First-principles data

crystal	space group	system	theory	result
Sb2S3	P21/c	sheet, 1 layer	r2SCAN+rVV10+SOC	E_vac − E_CBM 3.49 eV
CsYbInSe3	Cmcm	-	r2SCAN+rVV10	μ_0M_s 0.007 T; electron spin polarisation at ε_F -82 %
SrLaFeSnO6	Pc	-	r2SCAN+U	magnitude of the spin contribution to the iron magnetic moment in the presence of SOC 4.00 μ_B
monoclinic Pr2SiO4Te	-	-	r²SCAN	electron DOS mass m_de 2.2 mₑ; N_C (300 K) 8e+19 cm^-3; energy offset of the second conduction band from the first 0.49 eV; effective mass of holes 0.82 mₑ; hole density-of-states effective mass 1.8 mₑ; effective valence band density of states (300 K) 6e+19 cm^-3
Ti4C2BiS	P-6m2	-	r²SCAN	average volume per atom 14.2 Å^3/atom
MoTeSe	P-6m2	-	r2SCAN+rVV10	in-plane (ab) hole effective mass 0.94 mₑ; hole effective mass along c 14 mₑ
MgCdSi2As4	I-4	vacant arsenic site (VAs)	DD-RSH-CAM	(3+/2+) charge transition level above the VBM 0.17 eV; (3+/2+) charge transition level below the CBM 1.77 eV; (2+/+) charge transition level above the VBM 0.24 eV; (2+/+) charge transition level below the CBM 1.70 eV; (+/0) charge transition level above the VBM 0.79 eV; donor ionization energy (+/0) 1.15 eV
ZrMnFe	Amm2	-	r²SCAN	μ_0M_s 0.72 T; electron spin polarisation at ε_F 10 %
KAgZrF6	P312	-	r²SCAN	mean high-frequency relative permittivity 2.074; long-wavelength refractive index n_∞ averaged over polarisation directions 1.440; signed birefringence (n_ε − n_ω) -0.070
Sc5HfMn4	P4/mmm	-	PBEsol	net magnetic moment μ 0.78 μB per atom
Tl2HgGeTe4	I-42m	-	r2SCAN+rVV10	V_zz(Tl) -8.05 ×10²¹ V/m²; V_zz(Ge) 0.26 ×10²¹ V/m²; EFG asymmetry (Ge) 0.00; absolute value of the nuclear quadrupole coupling constant of germanium 1.21 MHz; Ge NQR frequency ν_NQR (highest line) 0.202 MHz
Mg4B6O12S	I-43m	free carriers (electrons)	r2SCAN+SOC	highest power factor normalised by the relaxation time at 300 K 2.9 ×10¹⁰ W/(m K² s); highest power factor normalised by the relaxation time at 600 K 8.0 ×10¹⁰ W/(m K² s); highest power factor normalised by the relaxation time at 900 K 14 ×10¹⁰ W/(m K² s)